Calculated properties

[DFT (r2SCAN)] Ti4RhCu in No. 65: unit cell volume (Z = 2) = 182.5 Å³, volume per atom = 15.21 Å³
[r2SCAN+rVV10] KZnP in No. 194: unit cell volume (6 atoms) = 142.4 Å³
[DFT (r2SCAN)] alpha-PbO2-type iridium dioxide: unit-cell volume = 126.0 Å³, number of atoms in the cell = 12, volume per atom = 10.50 Å³
[DFT (r2SCAN)] SrMg3Ga in Cmcm: cell volume = 535.0 Å³, number of formula units Z = 4, volume per atom = 26.75 Å³
[PET-OMat-S (machine-learned potential)] Pd5Ge in C2/m: cell volume (Z = 2) = 183.6 Å³
[DFT (PBEsol)] B3AlP2As2 in No. 8: unit cell volume (16 atoms) = 233.2 Å³
[r2SCAN+D4] lithium tetrachlorogallate in No. 14: unit cell volume = 570.2 Å³, number of atoms in the cell = 24, volume per atom = 23.76 Å³
[hybrid DFT (HSE06)] ZrTaC2 in No. 164: unit cell volume (12 atoms) = 142.6 Å³
[HSE03] TiGa3 in No. 221: unit cell volume (Z = 1) = 62.61 Å³
[DFT (r2SCAN)] Ga2Al3P5 in No. 119: unit cell volume = 409.0 Å³, number of atoms in the cell = 20
[DFT (r2SCAN)] La2NpN4 in No. 55: volume of the conventional unit cell (14 atoms) = 224.3 Å³, volume per atom = 16.02 Å³
[hybrid DFT (HSE06)] La4In3Ga in No. 166: unit cell volume (hexagonal axes) = 717.4 Å³, number of formula units Z = 3, volume per atom = 29.89 Å³